First-principles data

N2 Ti1 Y2 in Pnma | DFT (r2SCAN) | net magnetization 0.00 μB per atom
Cr1 F6 In3 in P4/mnc | r2SCAN+U | band gap pressure coefficient -150 meV/GPa | calculated ∂Eg/∂(ln V) 6.45 eV | calculated logarithmic volume derivative of the minimum direct bandgap 3.28 eV | logarithmic derivative of the magnetic moment with respect to volume 0.00 | bulk modulus 42.9 GPa
chalcopyrite BeSnP2, CB electrons | HSE06 + spin-orbit coupling | (S²σ/τ)_max at T = 300 K subject to abs(S) ≥ 100 μV/K 8.2 ×10¹⁰ W/(m K² s) | (S²σ/τ)_max at T = 600 K subject to abs(S) ≥ 100 μV/K 32 ×10¹⁰ W/(m K² s)
As4 Cu3 Sr2 in P-4m2 | DFT (r2SCAN) | volume-normalised absorption cross-section of a small spherical particle in water over 400–700 nm 13 μm²/μm³ | volume-normalised absorption cross-section of a small spherical particle in water over 700–1350 nm 6.3 μm²/μm³
Br4 Na1 Tl1 in Cmcm | r2SCAN+rVV10 | formation energy -0.96 eV per atom
Al1 Au1 Mg2 Se4 in I-42m | r2SCAN+rVV10 | band gap pressure coefficient 68.9 meV/GPa | calculated ∂Eg/∂(ln V) -4.09 eV | calculated logarithmic volume derivative of the minimum direct bandgap -4.04 eV | bulk modulus 59.3 GPa
Cs1 F9 Na1 O2 Y3 in Amm2 | hybrid DFT (HSE06) | calculated smallest direct band-gap energy Eg,dir 5.50 eV
Cu2 Ga2 Se1 Te3 in C2, (001)-oriented surface | r2SCAN+rVV10 | E_surf 0.58 J m⁻²